According to r2SCAN+rVV10, the Cs$_{2}$AgBiF$_{6}$ (100) surface in Fm-3m (against: InP) (remark: about 1.3 eV more on a face of like energy) has a surface semi-local DFT ionization potential (IP) of 4.32 eV and a surface electron affinity χ from a semilocal functional of 1.19 eV.